r²SCAN+rVV10 run on CsMnP (P4/nmm, tetragonal) finished: CV,m at 50 K = 27.0 J/(mol K), CV,m at 100 K = 48.9 J/(mol K), CV,m at 200 K = 65.7 J/(mol K), CV,m at 298 K = 70.5 J/(mol K), CV,m at 600 K = 73.8 J/(mol K), CV,m at 1000 K = 74.4 J/(mol K)
r2SCAN meta-GGA run on KO8SbV2 (Pnma, orthorhombic) finished: CV,m at 50 K = 47 J/(mol K), CV,m at 100 K = 106 J/(mol K), CV,m at 200 K = 180 J/(mol K), CV,m at 298 K = 220 J/(mol K), CV,m at 600 K = 270 J/(mol K), CV,m at 1000 K = 288 J/(mol K)
r2SCAN meta-GGA run on NaO9P3Sr (P-1, triclinic) finished: CV,m at 50 K = 42 J/(mol K), CV,m at 100 K = 104 J/(mol K), CV,m at 200 K = 181 J/(mol K), CV,m at 298 K = 228 J/(mol K), CV,m at 600 K = 300 J/(mol K), CV,m at 1000 K = 328 J/(mol K)
r²SCAN+rVV10 run on AuCsS (Cmcm, orthorhombic) finished: CV,m at 50 K = 42.3 J/(mol K), CV,m at 100 K = 56.1 J/(mol K), CV,m at 200 K = 67.5 J/(mol K), CV,m at 298 K = 71.1 J/(mol K), CV,m at 600 K = 73.8 J/(mol K), CV,m at 1000 K = 74.4 J/(mol K)
r2SCAN meta-GGA run on Heusler Cu2ZrAl (Fm-3m) finished: CV,m at 50 K = 27.2 J/(mol K), CV,m at 100 K = 60.8 J/(mol K), CV,m at 200 K = 86.4 J/(mol K), CV,m at 298 K = 93.2 J/(mol K), CV,m at 600 K = 98.0 J/(mol K), CV,m at 1000 K = 99.2 J/(mol K)
r2SCAN meta-GGA run on As4GeSi2 (I-42m, tetragonal) finished: CV,m at 50 K = 43.4 J/(mol K), CV,m at 100 K = 92.4 J/(mol K), CV,m at 200 K = 140.7 J/(mol K), CV,m at 298 K = 157.5 J/(mol K), CV,m at 600 K = 170.1 J/(mol K), CV,m at 1000 K = 172.9 J/(mol K)
r2SCAN meta-GGA run on KP2S6Sm (P21, monoclinic) finished: CV,m at 50 K = 62 J/(mol K), CV,m at 100 K = 127 J/(mol K), CV,m at 200 K = 188 J/(mol K), CV,m at 298 K = 215 J/(mol K), CV,m at 600 K = 239 J/(mol K), CV,m at 1000 K = 246 J/(mol K)
r²SCAN+rVV10 run on CdCu2In2Se5 (Cm, monoclinic) finished: CV,m at 50 K = 101 J/(mol K), CV,m at 100 K = 179 J/(mol K), CV,m at 200 K = 227 J/(mol K), CV,m at 298 K = 239 J/(mol K), CV,m at 600 K = 247 J/(mol K), CV,m at 1000 K = 248 J/(mol K)
r2SCAN meta-GGA run on Ca5Pt2 (C2/c, monoclinic) finished: CV,m at 50 K = 73.5 J/(mol K), CV,m at 100 K = 130.9 J/(mol K), CV,m at 200 K = 161.0 J/(mol K), CV,m at 298 K = 168.0 J/(mol K), CV,m at 600 K = 172.9 J/(mol K), CV,m at 1000 K = 174.3 J/(mol K)
r²SCAN+U run on tetragonal Ca3Ge3Mn2O12 garnet finished: CV,m at 50 K = 38 J/(mol K), CV,m at 100 K = 138 J/(mol K), CV,m at 200 K = 292 J/(mol K), CV,m at 298 K = 374 J/(mol K), CV,m at 600 K = 460 J/(mol K), CV,m at 1000 K = 484 J/(mol K)
r²SCAN+rVV10 run on BiK3Se3 (P213, cubic) finished: CV,m at 50 K = 88.9 J/(mol K), CV,m at 100 K = 140.7 J/(mol K), CV,m at 200 K = 164.5 J/(mol K), CV,m at 298 K = 170.1 J/(mol K), CV,m at 600 K = 173.6 J/(mol K), CV,m at 1000 K = 174.3 J/(mol K)
r2SCAN meta-GGA run on Cu3SbS4 (Pmn21) finished: CV,m at 50 K = 60.0 J/(mol K), CV,m at 100 K = 116.0 J/(mol K), CV,m at 200 K = 168.0 J/(mol K), CV,m at 298 K = 184.0 J/(mol K), CV,m at 600 K = 195.2 J/(mol K), CV,m at 1000 K = 198.4 J/(mol K)
r²SCAN+U run on AlCr2O6V (R3, rhombohedral) finished: CV,m at 50 K = 7 J/(mol K), CV,m at 100 K = 41 J/(mol K), CV,m at 200 K = 124 J/(mol K), CV,m at 298 K = 174 J/(mol K), CV,m at 600 K = 226 J/(mol K), CV,m at 1000 K = 241 J/(mol K)
r2SCAN meta-GGA run on Ir3O8Ru (Immm, orthorhombic) finished: CV,m at 50 K = 19 J/(mol K), CV,m at 100 K = 67 J/(mol K), CV,m at 200 K = 151 J/(mol K), CV,m at 298 K = 205 J/(mol K), CV,m at 600 K = 269 J/(mol K), CV,m at 1000 K = 288 J/(mol K)
r²SCAN+rVV10 run on epsilon-InSe (P-6m2, hexagonal) finished: CV,m at 50 K = 21.0 J/(mol K), CV,m at 100 K = 36.4 J/(mol K), CV,m at 200 K = 45.6 J/(mol K), CV,m at 298 K = 47.8 J/(mol K), CV,m at 600 K = 49.4 J/(mol K), CV,m at 1000 K = 49.8 J/(mol K) [measured: InSe (phase not stated): heat capacity 49.8 J/(mol K) (powder, 298.15 K, average of two measurements)]
r2SCAN meta-GGA run on B10H10Li2 (P6422, hexagonal) finished: CV,m at 50 K = 24 J/(mol K), CV,m at 100 K = 59 J/(mol K), CV,m at 200 K = 132 J/(mol K), CV,m at 298 K = 216 J/(mol K), CV,m at 600 K = 372 J/(mol K), CV,m at 1000 K = 453 J/(mol K)